Computed values

| crystal | space group | theory | result |
|---|---|---|---|
| In<sub>2</sub>Te<sub>5</sub> (diindium pentatelluride) | I4/m, no. 87 | PW91 | volume of the unit cell 502.0 Å³; number of atoms in the cell 14; volume per atom 35.86 Å³ |
| TiCoCuAl | Pmm2, no. 25 | r2SCAN | volume of the unit cell (Z = 1) 51.84 Å³ |
| YMgCCl | P-3m1, no. 164 | HSE06+D3 | volume of the unit cell (8 atoms) 142.6 Å³ |
| ErPr$_{3}$O$_{6}$ | R-3, no. 148 | r2SCAN | volume of the unit cell (hexagonal axes) 1011 Å³; number of formula units Z 6 |